DFT results

a-SiScLaOxNy (Si:Sc:La = 73:20:7, O:N = 77:23) / HSE06 (remark: a learned potential made the glass) / calculated gap with tail states 4.761 eV
a-SiTaAlOxNy (Si:Ta:Al = 56:32:12, O:N = 60:40) / HSE06 (remark: a learned potential made the glass) / calculated gap with tail states 3.370 eV
a-SiAlTiOxNy (Si:Al:Ti = 63:32:5, O:N = 91:9) / HSE06 (remark: a learned potential made the glass) / calculated gap with tail states 4.049 eV